Y2HfO5 (space group Cmcm); HSE06 hybrid DFT; κL along a at 300 K (HSE06, BTE): 11.99 W/m·K; κph,b (300 K, HSE06 BTE): 8.10 W/m·K; κL along c at 300 K (HSE06, phonon BTE): 12.78 W/m·K; phonon mean free path at 50% cumulative lattice thermal conductivity at 300 K (BTE, HSE06): 61.3 nm; average isotopically pure lattice thermal conductivity at 300 K (BTE, HSE06): 10.98 W/m·K; fractional four-phonon scattering rate Γ4/Γ_tot of heat-carrying phonons at 300 K from the HSE06 Boltzmann transport equation (BTE): 4.7 %